Computed values

Compound & Symmetry & System & Functional & Remark & Result \\
\hline
BaGaH5 & P21 & holes & r2SCAN+SOC & - & Seebeck coefficient at 600 K (doping 1e+18 per cm³) 599 μV/K; Seebeck coefficient at 600 K (doping 1e+19 per cm³) 402 μV/K; Seebeck coefficient at 600 K (doping 1e+20 per cm³) 215 μV/K; Seebeck coefficient at 600 K (doping 1e+21 per cm³) 86 μV/K \\
MoNiP$_2$ & P6$_3$/mmc & positive charge carriers (holes) & r2SCAN+SOC & The undoped crystal's own electrons and holes change the coefficient by 10 μV/K or more up to 10²¹ per cm³ at 300 K, up to 10²¹ at 600 K and up to 10²¹ at 900 K, and the second set's often at heavier doping and lower temperature too. Those values, of which some even have their sign reversed, hang on the overlap, and on giving electrons and holes the same relaxation time. r2SCAN can close a real gap. HSE06 gives these bands no gap & Seebeck coefficient at 600 K (doping 1e+21 per cm³) -1 μV/K \\